| Formula | Space group | Theory | Result |
|---|---|---|---|
| K2NaTlBr6 | P2_1/c, no. 14 | r²SCAN+rVV10 | mean Bader basin volume (K) 21.7 Å³; mean Bader basin volume (Na) 9.4 Å³; mean Bader basin volume (Tl) 19.3 Å³; mean Bader basin volume (Br) 40.4 Å³ |
| La8CoRh2Cu | P2/m, no. 10 | r2SCAN | mean Bader basin volume (La) 30.3 Å³; mean Bader basin volume (Co) 29.2 Å³; mean Bader basin volume (Rh) 35.3 Å³; mean Bader basin volume (Cu) 34.4 Å³ |
| TaO2Br | Cmcm, no. 63 | r²SCAN+rVV10 | mean Bader basin volume (Ta) 9.6 Å³; mean Bader basin volume (O) 13.0 Å³; mean Bader basin volume (Br) 32.9 Å³ |
| Ni3VSeS3 | R3m, no. 160 | r2SCAN | mean Bader basin volume (Ni) 13.1 Å³; mean Bader basin volume (V) 9.1 Å³; mean Bader basin volume (Se) 27.2 Å³; mean Bader basin volume (S) 24.0 Å³ |
| Cu7Ag | I4/mmm, no. 139 | r2SCAN | mean Bader basin volume (Cu) 11.7 Å³; mean Bader basin volume (Ag) 15.4 Å³ |
| Sc3RuRh2Si3 | Amm2, no. 38 | r2SCAN | mean Bader basin volume (Sc) 10.2 Å³; mean Bader basin volume (Ru) 19.6 Å³; mean Bader basin volume (Rh) 19.8 Å³; mean Bader basin volume (Si) 16.9 Å³ |
| TiVTc2 | Fm-3m, no. 225 | r2SCAN | mean Bader basin volume (Ti) 9.1 Å³; mean Bader basin volume (V) 10.1 Å³; mean Bader basin volume (Tc) 18.7 Å³ |
| Ca8RhAu2 | C2/m, no. 12 | r2SCAN | mean Bader basin volume (Ca) 18.6 Å³; mean Bader basin volume (Rh) 62.4 Å³; mean Bader basin volume (Au) 56.2 Å³ |
| YMg2Ga3 | P-3m1, no. 164 | r2SCAN | mean Bader basin volume (Y) 16.5 Å³; mean Bader basin volume (Mg) 6.9 Å³; mean Bader basin volume (Ga) 29.9 Å³ |
| K2RhS2 | Immm, no. 71 | r2SCAN | mean Bader basin volume (K) 20.6 Å³; mean Bader basin volume (Rh) 22.1 Å³; mean Bader basin volume (S) 28.6 Å³ |
| K2Cu2PdCl6 | C2/m | r²SCAN+rVV10 | mean Bader basin volume (K) 21.5 Å³; mean Bader basin volume (Cu) 13.7 Å³; mean Bader basin volume (Pd) 21.0 Å³; mean Bader basin volume (Cl) 27.9 Å³ |
| Rb2Sn3Cl8 | C2/m, no. 12 | r²SCAN+rVV10 | mean Bader basin volume (Rb) 29.0 Å³; mean Bader basin volume (Sn) 22.3 Å³; mean Bader basin volume (Cl) 34.5 Å³ |
| CaIrO4 | P21 | r2SCAN | mean Bader basin volume (Ca) 11.8 Å³; mean Bader basin volume (Ir) 10.7 Å³; mean Bader basin volume (O) 12.7 Å³ |
| RhZn5 | P-62m, no. 189 | r2SCAN | mean Bader basin volume (Rh) 17.9 Å³; mean Bader basin volume (Zn) 12.8 Å³ |
| Ba2BiSb | Amm2 | r²SCAN+rVV10 | mean Bader basin volume (Ba) 31.2 Å³; mean Bader basin volume (Bi) 50.9 Å³; mean Bader basin volume (Sb) 48.9 Å³ |
| Ca2Pt2Ge3 | Cmcm, no. 63 | r2SCAN | mean Bader basin volume (Ca) 13.2 Å³; mean Bader basin volume (Pt) 23.2 Å³; mean Bader basin volume (Ge) 21.2 Å³ |
| Sr2Rh4SbAs3 | P-4m2, no. 115 | r2SCAN | mean Bader basin volume (Sr) 17.6 Å³; mean Bader basin volume (Rh) 20.1 Å³; mean Bader basin volume (Sb) 21.0 Å³; mean Bader basin volume (As) 19.7 Å³ |
| V12MnSn3 | Pmmm, no. 47 | r2SCAN | mean Bader basin volume (V) 12.6 Å³; mean Bader basin volume (Mn) 16.2 Å³; mean Bader basin volume (Sn) 21.8 Å³ |
| CaPdGa2 | Cmcm, no. 63 | r2SCAN | mean Bader basin volume (Ca) 13.5 Å³; mean Bader basin volume (Pd) 22.7 Å³; mean Bader basin volume (Ga) 19.8 Å³ |
| CsKThF6 | P-31c, no. 163 | r2SCAN | mean Bader basin volume (Cs) 38.4 Å³; mean Bader basin volume (K) 20.2 Å³; mean Bader basin volume (Th) 18.9 Å³; mean Bader basin volume (F) 19.4 Å³ |
| LiEu2(CN2)I3 | Fd-3m, no. 227 | r2SCAN | mean Bader basin volume (Li) 4.0 Å³; mean Bader basin volume (Eu) 20.8 Å³; mean Bader basin volume (C) 6.4 Å³; mean Bader basin volume (N) 16.6 Å³; mean Bader basin volume (I) 44.6 Å³ |
| Hf3AuIn2 | P4/mmm, no. 123 | r2SCAN | mean Bader basin volume (Hf) 17.2 Å³; mean Bader basin volume (Au) 23.4 Å³; mean Bader basin volume (In) 24.2 Å³ |
| PtUSe4 | P2/m | r²SCAN+rVV10 | mean Bader basin volume (Pt) 18.9 Å³; mean Bader basin volume (U) 19.3 Å³; mean Bader basin volume (Se) 27.3 Å³ |
| CuAu6 | P4/mmm | r2SCAN | mean Bader basin volume (Cu) 11.4 Å³; mean Bader basin volume (Au) 19.2 Å³ |
| Ca13In6F43 | R3 | r2SCAN | mean Bader basin volume (Ca) 11.4 Å³; mean Bader basin volume (In) 10.8 Å³; mean Bader basin volume (F) 12.8 Å³ |
| C15H11N3O3 | Cc | r²SCAN+rVV10 | mean Bader basin volume (C) 10.8 Å³; mean Bader basin volume (H) 5.4 Å³; mean Bader basin volume (O) 16.3 Å³; mean Bader basin volume (N) 11.9 Å³ |
| Dy3WO6(BO3) | P6_3, no. 173 | r2SCAN | mean Bader basin volume (Dy) 13.1 Å³; mean Bader basin volume (W) 8.8 Å³; mean Bader basin volume (B) 1.4 Å³; mean Bader basin volume (O) 12.8 Å³ |
| Ca3B2S6 | C2/c | r2SCAN | mean Bader basin volume (Ca) 13.6 Å³; mean Bader basin volume (B) 4.2 Å³; mean Bader basin volume (S) 29.8 Å³ |
| Sc3GaCN | P-3m1, no. 164 | r2SCAN | mean Bader basin volume (Sc) 10.2 Å³; mean Bader basin volume (Ga) 28.4 Å³; mean Bader basin volume (C) 16.6 Å³; mean Bader basin volume (N) 14.7 Å³ |
| K3Mn2I8 | R-3m, no. 166 | r²SCAN+U+rVV10 | mean Bader basin volume (K) 25.3 Å³; mean Bader basin volume (Mn) 15.4 Å³; mean Bader basin volume (I) 55.4 Å³ |
| Ba3Pt4Ge4 | Immm | r2SCAN | mean Bader basin volume (Ba) 25.2 Å³; mean Bader basin volume (Pt) 26.2 Å³; mean Bader basin volume (Ge) 20.1 Å³ |
| RbCuHfSe2S | Cmcm, no. 63 | r2SCAN | mean Bader basin volume (Rb) 26.6 Å³; mean Bader basin volume (Cu) 13.1 Å³; mean Bader basin volume (Hf) 12.9 Å³; mean Bader basin volume (Se) 33.1 Å³; mean Bader basin volume (S) 25.2 Å³ |